Simulation summary

Na₂Pb₂O₃ (C2, monoclinic) was studied in DFT (r2SCAN), where its E_form equals -1.34 eV/atom.

Within r2SCAN+U, Cs₃Mn₂O₅ (I2₁3, cubic) is found to have a density of 4.36 g/cm³ and an electronic DOS g(EF) of 0.21 per eV per atom.

Within G0W0 with spin-orbit coupling, LiAgF₄ (C2/m, monoclinic) is found to have a computed electronic band gap of 4.30 eV.

Within r2SCAN+U, Hg₂MnF₆ (P3̄1m, trigonal) is found to have a volume per atom of 14.7 A^3/atom.

CoAl₅ (P2/m, monoclinic) was studied in MACE-MPA-0 (machine-learned potential), where its lowest Γ-point phonon frequency excluding acoustic modes (imaginary reported as negative) equals 77.60 1/cm.

Li₃PdHF₂ (P3m1, trigonal) was studied in DFT (r2SCAN), where its magnetic moment equals 0.00 μB/atom.

Within r2SCAN+rVV10, K₂BaCu₃As₃ (P6̄2m, hexagonal) is found to have a volume per atom of 24.1 A^3/atom.

Within HSEsol, LaSeI (R3̄m, rhombohedral) is found to have a computed direct band gap of 3.49 eV, a density of 5.06 g/cm³ and a ΔE vs. competing phases of 25 meV atom⁻¹.